When AgTaO3 in Pm-3m is calculated with DFT-PBEsol, the unit cell volume is 61.86 Å³, the number of formula units Z is 1 and the volume per atom is 12.37 Å³.
When tetragonal intermetallic Pd2PtAl in #123 is calculated with DFT-PBEsol, the unit cell volume is 57.10 Å³ and the number of atoms in the cell is 4.
When triclinic sodium nickel oxide Na4NiO4 in #2 is calculated with r2SCAN+U, the unit cell volume is 232.6 Å³, the number of formula units Z is 2 and the volume per atom is 12.92 Å³.
When cubic intermetallic ZnZrIrNi in #216 is calculated with rSCAN, the unit cell volume (Z = 4) is 238.8 Å³ and the volume per atom is 14.93 Å³.